Computed values

We ran r2SCAN+rVV10 on La₃MgBi₅ in P6₃/mcm and found that its electric field gradient V_zz at Mg is -0.02 ×10²¹ V/m².
We ran r2SCAN on LaMg10Zn2 in Fmmm and found that its electric field gradient V_zz at La is -2.16 ×10²¹ V/m², its La-site field-gradient asymmetry parameter is 0.68, its La NQCC (absolute value) is 10.7 MHz, its highest zero-field quadrupole resonance frequency of the La nuclei is 2.19 MHz, its electric field gradient V_zz at Zn is -1.72 ×10²¹ V/m² and its Zn-site field-gradient asymmetry parameter is 0.06.
When Cu₂NiSn in Pmmn is calculated with r2SCAN, the electric field gradient V_zz at Cu is 1.43 ×10²¹ V/m², the Cu-site field-gradient asymmetry parameter is 0.85, the Cu NQCC (absolute value) is 7.60 MHz, the highest zero-field quadrupole resonance frequency of the Cu nuclei is 4.23 MHz, the electric field gradient V_zz at Ni is -2.43 ×10²¹ V/m² and the Ni-site field-gradient asymmetry parameter is 0.59.
When Sr₂AgRuO₆ in R3 is calculated with r2SCAN, the electric field gradient V_zz at Ag is 2.17 ×10²¹ V/m², the Ag-site field-gradient asymmetry parameter is 0.00, the electric field gradient V_zz at Ru is -1.18 ×10²¹ V/m², the Ru-site field-gradient asymmetry parameter is 0.00, the Ru NQCC (absolute value) is 13.2 MHz and the highest zero-field quadrupole resonance frequency of the Ru nuclei is 3.95 MHz.
We ran r2SCAN on Ti₂MnCo₃ in P3̄m1 and found that its electric field gradient V_zz at Mn is 0.11 ×10²¹ V/m², its Mn-site field-gradient asymmetry parameter is 0.00, its Mn NQCC (absolute value) is 0.845 MHz and its highest zero-field quadrupole resonance frequency of the Mn nuclei is 0.254 MHz.
When NbNi12Ga3 in P4/mmm is calculated with r2SCAN, the electric field gradient V_zz at Nb is 1.67 ×10²¹ V/m², the Nb-site field-gradient asymmetry parameter is 0.00, the Nb NQCC (absolute value) is 12.9 MHz and the highest zero-field quadrupole resonance frequency of the Nb nuclei is 2.16 MHz.
We ran r2SCAN on YNb(PO₄)₂(SO₄) in Cc and found that its electric field gradient V_zz at Y is 10.2 ×10²¹ V/m², its Y-site field-gradient asymmetry parameter is 0.34, its electric field gradient V_zz at Nb is -8.95 ×10²¹ V/m², its Nb-site field-gradient asymmetry parameter is 0.49, its Nb NQCC (absolute value) is 69.3 MHz and its highest zero-field quadrupole resonance frequency of the Nb nuclei is 11.3 MHz.
When TbRhSn in P6̄2m is calculated with r2SCAN, the electric field gradient V_zz at Sn is -7.08 ×10²¹ V/m² and the Sn-site field-gradient asymmetry parameter is 0.23.
We ran r2SCAN on K2Mg(H2P2O7)2·2H2O in P-1 and found that its electric field gradient V_zz at K is -1.92 ×10²¹ V/m², its K-site field-gradient asymmetry parameter is 0.53, its K NQCC (absolute value) is 2.80 MHz, its highest zero-field quadrupole resonance frequency of the K nuclei is 1.47 MHz, its electric field gradient V_zz at Mg is -0.25 ×10²¹ V/m² and its Mg-site field-gradient asymmetry parameter is 0.92.
When CsLuFeSe₃ in P2₁/m is calculated with r2SCAN+rVV10, the electric field gradient V_zz at Cs is -7.98 ×10²¹ V/m², the Cs-site field-gradient asymmetry parameter is 0.62, the Cs NQCC (absolute value) is 0.662 MHz, the highest zero-field quadrupole resonance frequency of the Cs nuclei is 0.136 MHz, the electric field gradient V_zz at Lu is 3.54 ×10²¹ V/m² and the Lu-site field-gradient asymmetry parameter is 0.30.
We ran r2SCAN+U on MgCoSi₂O₆ in C2/c and found that its electric field gradient V_zz at Mg is -2.81 ×10²¹ V/m², its Mg-site field-gradient asymmetry parameter is 0.11, its Mg NQCC (absolute value) is 13.5 MHz, its highest zero-field quadrupole resonance frequency of the Mg nuclei is 4.04 MHz, its electric field gradient V_zz at Co is 11.0 ×10²¹ V/m² and its Co-site field-gradient asymmetry parameter is 0.18.
We ran r2SCAN+rVV10 on NaLiPbCl₄ in Imma and found that its electric field gradient V_zz at Na is 0.41 ×10²¹ V/m², its Na-site field-gradient asymmetry parameter is 0.13, its Na NQCC (absolute value) is 1.04 MHz, its highest zero-field quadrupole resonance frequency of the Na nuclei is 0.522 MHz, its electric field gradient V_zz at Li is -0.053 ×10²¹ V/m² and its Li-site field-gradient asymmetry parameter is 0.71.
When AgMgRhF₆ in P3̄1c is calculated with r2SCAN, the electric field gradient V_zz at Rh is -2.17 ×10²¹ V/m², the Rh-site field-gradient asymmetry parameter is 0.00, the electric field gradient V_zz at F is 13.3 ×10²¹ V/m² and the F-site field-gradient asymmetry parameter is 0.52.
We ran r2SCAN on Sr4Ga3Al in Pmm2 and found that its electric field gradient V_zz at Al is -1.33 ×10²¹ V/m², its Al-site field-gradient asymmetry parameter is 0.16, its Al NQCC (absolute value) is 4.73 MHz and its highest zero-field quadrupole resonance frequency of the Al nuclei is 1.41 MHz.
When RbCrP2Se5S2 in C2 is calculated with r2SCAN+rVV10, the electric field gradient V_zz at Rb is 3.06 ×10²¹ V/m², the Rb-site field-gradient asymmetry parameter is 0.82, the Rb NQCC (absolute value) is 9.89 MHz, the highest zero-field quadrupole resonance frequency of the Rb nuclei is 5.48 MHz, the electric field gradient V_zz at Cr is -0.34 ×10²¹ V/m² and the Cr-site field-gradient asymmetry parameter is 0.18.
We ran r2SCAN on MnPd₃Pt in Cmcm and found that its electric field gradient V_zz at Mn is 2.10 ×10²¹ V/m², its Mn-site field-gradient asymmetry parameter is 0.04, its Mn NQCC (absolute value) is 16.8 MHz and its highest zero-field quadrupole resonance frequency of the Mn nuclei is 5.02 MHz.
We ran r2SCAN+rVV10 on Sr₂GaSiP in P2₁/m and found that its electric field gradient V_zz at Ga is 14.3 ×10²¹ V/m², its Ga-site field-gradient asymmetry parameter is 0.15, its Ga NQCC (absolute value) is 59.2 MHz, its highest zero-field quadrupole resonance frequency of the Ga nuclei is 29.7 MHz, its electric field gradient V_zz at Si is -1.19 ×10²¹ V/m² and its Si-site field-gradient asymmetry parameter is 0.66.
When NaBiWMoO8 in I-4 is calculated with r2SCAN, the electric field gradient V_zz at Na is -0.28 ×10²¹ V/m², the Na-site field-gradient asymmetry parameter is 0.00, the Na NQCC (absolute value) is 0.716 MHz, the highest zero-field quadrupole resonance frequency of the Na nuclei is 0.358 MHz, the electric field gradient V_zz at Bi is -2.29 ×10²¹ V/m² and the Bi-site field-gradient asymmetry parameter is 0.00.
When CaZrNbIr2 in I-4m2 is calculated with r2SCAN, the electric field gradient V_zz at Ca is 1.69 ×10²¹ V/m², the Ca-site field-gradient asymmetry parameter is 0.00, the Ca NQCC (absolute value) is 1.67 MHz, the highest zero-field quadrupole resonance frequency of the Ca nuclei is 0.358 MHz, the electric field gradient V_zz at Zr is 11.8 ×10²¹ V/m² and the Zr-site field-gradient asymmetry parameter is 0.00.
We ran r2SCAN+rVV10 on BaUP₂S₈ in P4₂/mbc and found that its electric field gradient V_zz at Ba is 4.56 ×10²¹ V/m², its Ba-site field-gradient asymmetry parameter is 0.05, its Ba NQCC (absolute value) is 26.0 MHz, its highest zero-field quadrupole resonance frequency of the Ba nuclei is 13.0 MHz, its electric field gradient V_zz at P is -1.80 ×10²¹ V/m² and its P-site field-gradient asymmetry parameter is 0.02.
When ZrTi2NiIr2Al3 in Amm2 is calculated with r2SCAN, the electric field gradient V_zz at Zr is 6.07 ×10²¹ V/m², the Zr-site field-gradient asymmetry parameter is 0.64, the Zr NQCC (absolute value) is 25.8 MHz, the highest zero-field quadrupole resonance frequency of the Zr nuclei is 7.25 MHz, the electric field gradient V_zz at Ti is 3.70 ×10²¹ V/m² and the Ti-site field-gradient asymmetry parameter is 0.31.
When Y₃RhIr₂Sn₃ in P6̄2m is calculated with r2SCAN, the electric field gradient V_zz at Y is 4.20 ×10²¹ V/m², the Y-site field-gradient asymmetry parameter is 0.71, the electric field gradient V_zz at Rh is 8.08 ×10²¹ V/m², the Rh-site field-gradient asymmetry parameter is 0.00, the electric field gradient V_zz at Sn is -5.92 ×10²¹ V/m² and the Sn-site field-gradient asymmetry parameter is 0.54.
When Sc₈Rh in I4/mmm is calculated with r2SCAN, the electric field gradient V_zz at Rh is 6.88 ×10²¹ V/m² and the Rh-site field-gradient asymmetry parameter is 0.00.
When La₄RhPt in P2₁/m is calculated with r2SCAN, the electric field gradient V_zz at Rh is -13.5 ×10²¹ V/m² and the Rh-site field-gradient asymmetry parameter is 0.48.
When Rb2NaIn3Br6 in C2/m is calculated with r2SCAN+rVV10, the electric field gradient V_zz at Rb is -1.22 ×10²¹ V/m², the Rb-site field-gradient asymmetry parameter is 0.79, the Rb NQCC (absolute value) is 3.93 MHz, the highest zero-field quadrupole resonance frequency of the Rb nuclei is 2.16 MHz, the electric field gradient V_zz at Na is 0.54 ×10²¹ V/m² and the Na-site field-gradient asymmetry parameter is 0.30.
When Sr4Ti3Nb2O15 in R-3m is calculated with r2SCAN, the electric field gradient V_zz at Nb is -2.53 ×10²¹ V/m², the Nb-site field-gradient asymmetry parameter is 0.00, the Nb NQCC (absolute value) is 19.5 MHz and the highest zero-field quadrupole resonance frequency of the Nb nuclei is 3.26 MHz.
We ran r2SCAN+rVV10 on K₂Tl₃Cl₅ in C2/m and found that its electric field gradient V_zz at K is -0.24 ×10²¹ V/m², its K-site field-gradient asymmetry parameter is 0.82, its K NQCC (absolute value) is 0.352 MHz and its highest zero-field quadrupole resonance frequency of the K nuclei is 0.195 MHz.
When Pd₅GaAs in P4/mmm is calculated with r2SCAN, the electric field gradient V_zz at Ga is -0.94 ×10²¹ V/m², the Ga-site field-gradient asymmetry parameter is 0.00, the Ga NQCC (absolute value) is 3.89 MHz, the highest zero-field quadrupole resonance frequency of the Ga nuclei is 1.94 MHz, the electric field gradient V_zz at As is -0.25 ×10²¹ V/m² and the As-site field-gradient asymmetry parameter is 0.00.
When In₃Ga in Pmmn is calculated with r2SCAN, the electric field gradient V_zz at Ga is 3.29 ×10²¹ V/m², the Ga-site field-gradient asymmetry parameter is 0.38, the Ga NQCC (absolute value) is 13.6 MHz and the highest zero-field quadrupole resonance frequency of the Ga nuclei is 6.96 MHz.
We ran r2SCAN on Y₃Co₂Ga in P4/mmm and found that its electric field gradient V_zz at Co is 1.09 ×10²¹ V/m², its Co-site field-gradient asymmetry parameter is 0.00, its Co NQCC (absolute value) is 11.1 MHz, its highest zero-field quadrupole resonance frequency of the Co nuclei is 2.37 MHz, its electric field gradient V_zz at Ga is -4.05 ×10²¹ V/m² and its Ga-site field-gradient asymmetry parameter is 0.00.
We ran r2SCAN on La₂MgRh₄Ga₃ in P4̄m2 and found that its electric field gradient V_zz at La is -1.79 ×10²¹ V/m², its La-site field-gradient asymmetry parameter is 0.36, its La NQCC (absolute value) is 8.92 MHz, its highest zero-field quadrupole resonance frequency of the La nuclei is 1.89 MHz, its electric field gradient V_zz at Mg is 0.37 ×10²¹ V/m² and its Mg-site field-gradient asymmetry parameter is 0.00.
When Ti₃Mn₄Ge₄ in Immm is calculated with r2SCAN, the electric field gradient V_zz at Mn is -2.47 ×10²¹ V/m², the Mn-site field-gradient asymmetry parameter is 0.96, the Mn NQCC (absolute value) is 19.7 MHz and the highest zero-field quadrupole resonance frequency of the Mn nuclei is 5.25 MHz.